According to PET-OMat-S (machine-learned potential), CoNiTi2O6 (R3) (remark: not the ground state) has a conventional cell volume (hexagonal axes) of 313.9 Å³, a number of formula units Z of 3 and a volume per atom of 10.46 Å³. According to PET-OMAD-S (machine-learned potential), B2 RuAl has a conventional cell volume of 26.31 Å³ and a number of formula units Z of 1. At the DFT (PBEsol) level, NiGe (Pm-3m) shows a conventional cell volume (Z = 1) of 25.15 Å³ and a volume per atom of 12.58 Å³. According to vdW-DF-cx, BaSiF6 (Fm-3m) has a conventional cell volume (Z = 4) of 632.3 Å³. According to hybrid DFT (HSE06), KRb3Li4Te4 (I4mm) has a conventional cell volume of 765.0 Å³ and a number of formula units Z of 2. According to MACE-MPA-0 (machine-learned potential), brunogeierite (GeFe2O4) has a conventional cell volume (56 atoms) of 630.6 Å³. At the PET-OMAD-S+D3(BJ) (machine-learned potential) level, CuGaSSe (Pmm2) shows a conventional cell volume of 76.73 Å³ and a number of atoms in the cell of 4. At the DFT (r2SCAN) level, ZrAuIn (P-62m) shows a conventional cell volume (9 atoms) of 185.9 Å³. According to DFT (r2SCAN), BaIr4Sb12 (Im-3) has a conventional cell volume of 840.8 Å³, a number of formula units Z of 2 and a volume per atom of 24.73 Å³. At the DFT (PBEsol) level, Cu6AuSn (P-6m2) shows a conventional cell volume (Z = 1) of 106.1 Å³. According to DFT (PBEsol), VGe2 (I4/mmm) has a conventional cell volume of 85.63 Å³ and a number of formula units Z of 2. According to PET-MAD-S 1.6+D3(BJ) (machine-learned potential), In6GaAs3Sb4 (Cm) has a conventional cell volume (28 atoms) of 855.9 Å³ and a volume per atom of 30.57 Å³. At the DFT (r2SCAN) level, Mg2Ag2Ga (C2/m) shows a conventional cell volume of 362.8 Å³ and a number of atoms in the cell of 20. At the r2SCAN+rVV10 level, Ba2AgBi (Fm-3m) shows a conventional cell volume (16 atoms) of 581.4 Å³ and a volume per atom of 36.34 Å³. According to SevenNet-0 (machine-learned potential), Pd3AgCuAu3In4 (P3m1) has a conventional cell volume of 217.2 Å³ and a number of formula units Z of 1. According to hybrid DFT (HSE06), SrMg2Au2In2 (R-3m) has a conventional cell volume (hexagonal axes, Z = 3) of 514.8 Å³. According to DFT (PBEsol), Ga5AsSb4 (I-4m2) has a conventional cell volume of 546.4 Å³ and a number of formula units Z of 2. At the r2SCAN+D4 level, cubanite (CuFe2S3) (Pnma) shows a conventional cell volume (24 atoms) of 434.2 Å³. According to hybrid DFT (HSE06), Mg2AlGeAs3Te (P21) has a conventional cell volume (Z = 2) of 419.4 Å³. At the DFT (r2SCAN) level, CaPdHg2In2 (Pmma) shows a conventional cell volume (12 atoms) of 276.4 Å³. According to r2SCAN+D3(BJ), Sr2AgGa (Amm2) has a conventional cell volume of 245.7 Å³ and a number of atoms in the cell of 8. According to DFT (r2SCAN), Al2W3O12 (Pbcn) has a conventional cell volume of 1048 Å³ and a number of formula units Z of 4. At the DFT (PBE) level, Mg2CdCu3O6 (Cm) shows a conventional cell volume of 302.6 Å³, a number of atoms in the cell of 24 and a volume per atom of 12.61 Å³. According to MACE-MPA-0 (machine-learned potential), MgCd2Hg2S5 (Imm2) has a conventional cell volume of 520.1 Å³ and a number of atoms in the cell of 20.